Computed values

crystal	symmetry	method	result
Na3SbS3	P213	r2SCAN	Vzz at the Sb nucleus -24.6 ×10²¹ V/m²; ηQ(Sb) 0.00; absolute value of the nuclear quadrupole coupling constant of antimony 323 MHz; highest Sb NQR frequency 97.0 MHz; Vzz at the S nucleus 12.9 ×10²¹ V/m²; ηQ(S) 0.10
SrMn3I8	R-3m	r²SCAN+U+rVV10	Vzz at the Sr nucleus 0.96 ×10²¹ V/m²; ηQ(Sr) 0.00; absolute value of the nuclear quadrupole coupling constant of strontium 7.11 MHz; highest Sr NQR frequency 1.18 MHz; Vzz at the Mn nucleus -0.84 ×10²¹ V/m²; ηQ(Mn) 0.57
AgC2N3	Pnma	r²SCAN+rVV10	Vzz at the Ag nucleus -20.8 ×10²¹ V/m²; ηQ(Ag) 0.22
AlKGeO4	P6_3	r2SCAN	Vzz at the K nucleus -1.60 ×10²¹ V/m²; ηQ(K) 0.00; absolute value of the nuclear quadrupole coupling constant of potassium 2.33 MHz; highest K NQR frequency 1.17 MHz; Vzz at the Al nucleus 0.36 ×10²¹ V/m²; ηQ(Al) 0.00
InPd3Ca2Ge4	P-4m2	r2SCAN	Vzz at the Ca nucleus 1.53 ×10²¹ V/m²; ηQ(Ca) 0.19; absolute value of the nuclear quadrupole coupling constant of calcium 1.51 MHz; highest Ca NQR frequency 0.321 MHz; Vzz at the In nucleus -3.64 ×10²¹ V/m²; ηQ(In) 0.00
V2LiRbO6	C2/c	r2SCAN	Vzz at the Rb nucleus 5.09 ×10²¹ V/m²; ηQ(Rb) 0.38; absolute value of the nuclear quadrupole coupling constant of rubidium 16.4 MHz; highest Rb NQR frequency 8.40 MHz; Vzz at the Li nucleus 0.114 ×10²¹ V/m²; ηQ(Li) 0.86
Mn3Co2	R-3m	r2SCAN	Vzz at the Co nucleus 0.58 ×10²¹ V/m²; ηQ(Co) 0.00; absolute value of the nuclear quadrupole coupling constant of cobalt 5.86 MHz; highest Co NQR frequency 1.26 MHz
Tl4Pd2SrBa	Amm2	r2SCAN	Vzz at the Ba nucleus 6.01 ×10²¹ V/m²; ηQ(Ba) 0.29; absolute value of the nuclear quadrupole coupling constant of barium 34.3 MHz; highest Ba NQR frequency 17.4 MHz; Vzz at the Sr nucleus 5.03 ×10²¹ V/m²; ηQ(Sr) 0.86
Ba2AgN	Cmcm	r²SCAN+rVV10	Vzz at the Ag nucleus 3.96 ×10²¹ V/m²; ηQ(Ag) 0.89; Vzz at the N nucleus -0.30 ×10²¹ V/m²; ηQ(N) 0.50; absolute value of the nuclear quadrupole coupling constant of nitrogen 0.149 MHz; highest N NQR frequency 0.130 MHz
Au8V	I4/mmm	r2SCAN	Vzz at the V nucleus 1.35 ×10²¹ V/m²; absolute value of the nuclear quadrupole coupling constant of vanadium 1.70 MHz; highest V NQR frequency 0.364 MHz
Ir4TiMg3	P4/mmm	r2SCAN	Vzz at the Ti nucleus -0.35 ×10²¹ V/m²; ηQ(Ti) 0.00; absolute value of the nuclear quadrupole coupling constant of titanium 2.10 MHz; highest Ti NQR frequency 0.450 MHz
SnCuLa	P6_3/mmc	r2SCAN	Vzz at the La nucleus -1.54 ×10²¹ V/m²; ηQ(La) 0.00; absolute value of the nuclear quadrupole coupling constant of lanthanum 7.69 MHz; highest La NQR frequency 1.65 MHz; Vzz at the Cu nucleus 6.79 ×10²¹ V/m²; ηQ(Cu) 0.00
InZnHo	P6_3/mmc	r2SCAN	Vzz at the Zn nucleus 5.33 ×10²¹ V/m²; ηQ(Zn) 0.00; absolute value of the nuclear quadrupole coupling constant of zinc 15.7 MHz; highest Zn NQR frequency 4.71 MHz; Vzz at the In nucleus 8.21 ×10²¹ V/m²; ηQ(In) 0.00
GaIn8Ag3	Pm-3m	r2SCAN	Vzz at the In nucleus 1.61 ×10²¹ V/m²; ηQ(In) 0.00; absolute value of the nuclear quadrupole coupling constant of indium 30.1 MHz; highest In NQR frequency 5.01 MHz; Vzz at the Ga nucleus 0.00 ×10²¹ V/m²
IrPtGa2	P4/mmm	r2SCAN	Vzz at the Ga nucleus -2.24 ×10²¹ V/m²; ηQ(Ga) 0.00; absolute value of the nuclear quadrupole coupling constant of gallium 9.27 MHz; highest Ga NQR frequency 4.64 MHz
Ga2Pd2YLa	P-3m1	r2SCAN	Vzz at the La nucleus -5.10 ×10²¹ V/m²; ηQ(La) 0.00; absolute value of the nuclear quadrupole coupling constant of lanthanum 25.4 MHz; highest La NQR frequency 5.44 MHz; Vzz at the Y nucleus 0.66 ×10²¹ V/m²; ηQ(Y) 0.00
GaRhCa	Pnma	r2SCAN	Vzz at the Ga nucleus 4.42 ×10²¹ V/m²; ηQ(Ga) 0.59; absolute value of the nuclear quadrupole coupling constant of gallium 18.3 MHz; highest Ga NQR frequency 9.64 MHz
FeTiP	P-62m	r2SCAN	Vzz at the Ti nucleus 1.59 ×10²¹ V/m²; ηQ(Ti) 0.96; absolute value of the nuclear quadrupole coupling constant of titanium 9.50 MHz; highest Ti NQR frequency 1.83 MHz; Vzz at the Fe nucleus 1.88 ×10²¹ V/m²; ηQ(Fe) 0.44
InCu2Er2	P4/mbm	r2SCAN	Vzz at the Cu nucleus 4.27 ×10²¹ V/m²; ηQ(Cu) 0.84; absolute value of the nuclear quadrupole coupling constant of copper 22.7 MHz; highest Cu NQR frequency 12.6 MHz; Vzz at the In nucleus 9.95 ×10²¹ V/m²; ηQ(In) 0.00
SnPtPdSr	R3m	r2SCAN	Vzz at the Sr nucleus -7.56 ×10²¹ V/m²; ηQ(Sr) 0.00; absolute value of the nuclear quadrupole coupling constant of strontium 55.7 MHz; highest Sr NQR frequency 9.29 MHz; Vzz at the Pd nucleus 9.16 ×10²¹ V/m²; ηQ(Pd) 0.00
BiAgSbS4	Imma	r²SCAN+rVV10	Vzz at the Ag nucleus 2.84 ×10²¹ V/m²; ηQ(Ag) 0.31; Vzz at the Bi nucleus 8.25 ×10²¹ V/m²; ηQ(Bi) 0.62; absolute value of the nuclear quadrupole coupling constant of bismuth 84.2 MHz; highest Bi NQR frequency 13.6 MHz
Bi2Sc3Sb	Immm	r²SCAN+rVV10	Vzz at the Bi nucleus -1.59 ×10²¹ V/m²; ηQ(Bi) 0.13; absolute value of the nuclear quadrupole coupling constant of bismuth 16.3 MHz; highest Bi NQR frequency 2.71 MHz; Vzz at the Sb nucleus 1.46 ×10²¹ V/m²; ηQ(Sb) 0.01
Y2NiTiO6	R3	r²SCAN+U	Vzz at the Ni nucleus 0.021 ×10²¹ V/m²; ηQ(Ni) 0.00; absolute value of the nuclear quadrupole coupling constant of nickel 0.082 MHz; highest Ni NQR frequency 0.041 MHz; Vzz at the Ti nucleus 1.19 ×10²¹ V/m²; ηQ(Ti) 0.00
KAs4O6Br	P6/mmm	r²SCAN+rVV10	Vzz at the K nucleus 1.48 ×10²¹ V/m²; ηQ(K) 0.00; absolute value of the nuclear quadrupole coupling constant of potassium 2.16 MHz; highest K NQR frequency 1.08 MHz; Vzz at the As nucleus -25.2 ×10²¹ V/m²; ηQ(As) 0.00